formula; space group; case; functional; result
CsKWO2F4; No. 8; ε_biax = +3% in the (001) plane, all other strains zero; r²SCAN; "avg. NN distance rNN 2.110 Å; smallest first-neighbour distance of oxygen 1.785 Å; distance from O to its farthest first-shell neighbor 1.801 Å"
LaGe2BiO6; No. 148; using the LaSn2BiO6 cell parameters; r²SCAN; "avg. NN distance rNN 2.034 Å; mean bond length between the Ge site and its 3 nearest neighbours 1.974 Å"
RuPd5; No. 189; uniaxial ε_[11-20] = +3%, ε⊥ = 0; r²SCAN; "avg. NN distance rNN 2.718 Å; smallest first-neighbour distance of palladium 2.683 Å; distance from Pd to its farthest first-shell neighbor 2.845 Å"
(010)-oriented Au4CuGa2 surface; No. 55; 12.0 Å thick layer; r²SCAN; "avg. NN distance rNN 2.547 Å; slab thickness d between the centres of the outermost atoms 10.96 Å; shortest interatomic distance 2.465 Å"